Calculated properties

According to the study of a defect (r2SCAN+rVV10, along one configuration coordinate), Pb on Mg's site in MgIn2SnAs4 in I-42m has a full width at half-maximum (FWHM) of the defect-related PL band at 300 K of 0.21 eV and a Huang-Rhys factor of the defect of 7.1.

According to the study of a defect (r2SCAN+rVV10, along one configuration coordinate), Be_Ge in Ge₄Se₉ in Pca2₁ has a full width at half-maximum (FWHM) of the defect-related PL band at 300 K of 0.48 eV and a Huang-Rhys factor of the defect of 74.4.

At the the study of a defect (r2SCAN, along one configuration coordinate) level, Cd_Al in CaAl₂O₄ in P2₁/c shows a full width at half-maximum (FWHM) of the defect-related PL band at 300 K of 0.79 eV and a Huang-Rhys factor of the defect of 28.9.

At the the study of a defect (r2SCAN, along one configuration coordinate) level, Cs_Ba in CaC2-type BaO₂ shows a full width at half-maximum (FWHM) of the defect-related PL band at 300 K of 0.80 eV and a Huang-Rhys factor of the defect of 13.8.

At the the study of a defect (r2SCAN, along one configuration coordinate) level, N_O in Li₄TaNb₃O₁₂ in R3 shows a full width at half-maximum (FWHM) of the defect-related PL band at 300 K of 0.72 eV and a Huang-Rhys factor of the defect of 19.4.

According to the study of a defect (r2SCAN, along one configuration coordinate), Fe_Al in zinc-blende AlP has a full width at half-maximum (FWHM) of the defect-related PL band at 300 K of 0.18 eV.